With DFT-r2SCAN, we obtain for tetragonal EuAg2Si2 in I4/mmm a unit-cell volume (10 atoms) of 194.2 Å³ and a volume per atom of 19.42 Å³.
Calculations on triclinic Bi6Se4S2Te3 in P-1 with PET-MAD-S 1.6+D3(BJ) (machine-learned potential) yield a unit-cell volume of 451.6 Å³ and a number of formula units Z of 1.
With rev-vdW-DF2, we obtain for hexagonal TiMoTe4 in P-6m2 a unit-cell volume (Z = 1) of 158.0 Å³.
Calculations on monoclinic Rb2AuCuSe2 in C2/m with r2SCAN+D3(BJ)-ATM yield a unit-cell volume of 400.1 Å³ and a number of formula units Z of 2.
With GAM, we obtain for AuIn2 in I4/mcm a unit-cell volume (Z = 4) of 288.3 Å³.
With r2SCAN+SOC, we obtain for Ag2HgSnS4 in I-42m a unit-cell volume (16 atoms) of 394.2 Å³ and a volume per atom of 24.64 Å³.
Calculations on rhombohedral Ge3Si5 in R3m with GFN1-xTB (tight binding) yield a unit-cell volume (hexagonal axes) of 548.1 Å³ and a number of formula units Z of 3.
With DFT-r2SCAN, we obtain for BaGeAs2 in I-42d a unit-cell volume of 455.8 Å³ and a number of atoms in the cell of 16.
Calculations on rhombohedral Rb2InBiBr6 in R3 with SCAN yield a unit-cell volume (hexagonal axes, 30 atoms) of 1189 Å³.
Calculations on monoclinic TiPd4Pt in C2/m with DFT-r2SCAN yield a unit-cell volume of 178.8 Å³ and a number of atoms in the cell of 12.
With DFT-r2SCAN, we obtain for Sc2ZnAs in Amm2 a unit-cell volume (Z = 2) of 151.8 Å³.
Calculations on monoclinic Li2TlBr5 in Cm with r2SCAN+rVV10 yield a unit-cell volume of 545.6 Å³, a number of atoms in the cell of 16 and a volume per atom of 34.10 Å³.
Calculations on trigonal Tl3CaCd2F9 in P-3m1 with DFT-r2SCAN yield a unit-cell volume (15 atoms) of 259.5 Å³.
Calculations on cubic NbS2 in Pa-3 with HSE06+D3(BJ) yield a unit-cell volume of 214.2 Å³, a number of atoms in the cell of 12 and a volume per atom of 17.85 Å³.
With r2SCAN+rVV10, we obtain for trigonal PbPd2O6 in P-31m a unit-cell volume of 112.1 Å³ and a number of atoms in the cell of 9.
Calculations on monoclinic HgC4N2H4Br2 in C2/m with DFT-PBEsol yield a unit-cell volume of 378.0 Å³ and a number of atoms in the cell of 26.
With r2SCAN+U, we obtain for spinel Li2NiGe3O8 a unit-cell volume (56 atoms) of 548.8 Å³ and a volume per atom of 9.800 Å³.
With DFT-r2SCAN, we obtain for orthorhombic Ba3BrCl5 in Amm2 a unit-cell volume of 550.1 Å³ and a number of formula units Z of 2.
With rev-vdW-DF2, we obtain for Hf2TiTe6 in C2/m a unit-cell volume of 536.0 Å³, a number of formula units Z of 2 and a volume per atom of 29.78 Å³.
Calculations on rhombohedral Ta6C5 in R-3m with r2SCAN+D4 yield a unit-cell volume (hexagonal axes) of 389.7 Å³, a number of formula units Z of 3 and a volume per atom of 11.81 Å³.
Calculations on rhombohedral CaPdAgZn in R3m with DFT-PBEsol yield a unit-cell volume (hexagonal axes, 12 atoms) of 241.2 Å³.
With r2SCAN+rVV10, we obtain for orthorhombic CsLaZnS3 in Cmcm a unit-cell volume (24 atoms) of 701.5 Å³.
Calculations on hexagonal CaNi5 in P6/mmm with DFT-PBEsol yield a unit-cell volume (6 atoms) of 78.73 Å³.
Calculations on orthorhombic ScHf3Ni2 in Fmm2 with DFT-PBE yield a unit-cell volume (24 atoms) of 436.1 Å³.